PBEsol run on AgLi₄I₅ [R3m] finished: unit cell volume (hexagonal axes, Z = 3) = 964.6 Å³, volume per atom = 32.15 Å³
r²SCAN+rVV10 run on Rb₂B₂Se₇ [C2/c] finished: cell volume V (Z = 4) = 1209 Å³
HSE12s run on AgZn [I4₁/amd] finished: unit cell volume (Z = 4) = 130.4 Å³
GFN1-xTB (tight binding) run on W₃NbSe₃S₅ [Pm] (remark: doubtful: it relaxed to a cell whose proportions differ from the given one's by over 8%) finished: volume of the conventional unit cell (Z = 1) = 207.7 Å³
PBE run on Mg7SeTe6 [R-3m] finished: conventional cell volume (hexagonal axes) = 1083 Å³, number of atoms in the cell = 42, volume per atom = 25.78 Å³
LDA run on ScBa₃O [Pm3̄m] finished: unit cell volume = 158.9 Å³, number of atoms in the cell = 5
r2SCAN run on MoNb₄C₅ [I4/m] finished: volume of the unit cell (20 atoms) = 221.4 Å³
revPBE run on GeSi₂N₄ [Pm] finished: unit cell volume (14 atoms) = 161.3 Å³